First-principles data

1. ordered In$_{0.25}$Al$_{0.25}$Ga$_{0.5}$As$_{0.5}$Sb$_{0.5}$ (space group Pm): LDA unit cell volume 210.7 Å³, number of atoms in the cell 8
2. platinum dialuminide (space group I4/mcm): r2SCAN unit cell volume (12 atoms) 192.5 Å³
3. 1T-tantalum disulphide: optB88-vdW unit-cell volume (3 atoms) 58.32 Å³
4. ordered Ba$_{0.5}$Sr$_{0.5}$FCl (space group R$\bar{3}$m): vdW-DF-C09 unit cell volume (hexagonal axes, 18 atoms) 430.0 Å³, volume per atom 23.89 Å³